Crystal & Space group & Case & Method & Remark & Result \\
\hline
Ba$_{2}$AuP & I4$_{1}$/amd & (102) face & r2SCAN+rVV10 & perhaps lowered by a distortion & surface energy σ 0.6 J/m2 \\
NaMgScWO$_{6}$ & R3 & - & DFT-r2SCAN & - & density 5.46 g cm⁻³; decomposition energy ΔE$_{d}$ (compound minus competing phases) 62 meV per atom; cohesive energy per atom 6.00 eV atom⁻¹ \\
C$_{17}$H$_{13}$ClO$_{2}$ & P2$_{1}$ & - & r2SCAN+rVV10 shifted to the HSE06 gap & - & real part of the refractive index for E ∥ b at 589 nm 1.76; principal index of refraction at λ = 589 nm with vibration direction 35° from c 1.78; RI at 589 nm (vibration direction 43° from a) 1.98 \\
Cs2AgClF8 & Immm & - & DFT-HSE06 & - & computed minimum direct energy gap 3.40 eV; computed energy gap including spin-orbit interaction 3.39 eV \\
ScGa$_{2}$Cl$_{5}$ & C2/c & - & r2SCAN+rVV10 & - & V/N 25 Å³/atom \\
LiAgCdSnSe$_{4}$ & I$\bar{4}$ & temperature: 300 & DFT-r2SCAN & - & maximum directional lattice thermal conductivity at 300 K from the Boltzmann transport equation with r2SCAN 1.66 W/m·K; κ$_{L}$ (avg., isotopically pure, 300 K, r2SCAN-BTE) 1.49 W/m·K; four-phonon contribution to the total scattering rate of heat-carrying phonons at 300 K (r2SCAN) 31 %; thermal-conductivity-weighted median phonon mean free path at 300 K from r2SCAN BTE calculations 51.7 nm; lattice thermal conductivity along the a axis at 300 K from the Boltzmann transport equation with r2SCAN 1.66 W/m·K; b-axis lattice thermal conductivity at 300 K from the Boltzmann transport equation with r2SCAN 1.66 W/m·K \\
SrCa$_{2}$Tl$_{2}$As$_{4}$ & C2/m & at the lattice parameters of SrCa$_{2}$In$_{2}$As$_{4}$ & WC & - & DOS near E$_{F}$ (about ±0.2 eV) 0.070 states/eV per atom \\
MgGaAlSe4 & I-4 & electrons & HSE06 with spin–orbit coupling & - & (PF/τ)_max (300 K, abs(S) ≥ 100 μV/K) 1.9 ×10¹⁰ W/(m K² s); (PF/τ)_max (600 K, abs(S) ≥ 100 μV/K) 24 ×10¹⁰ W/(m K² s) \\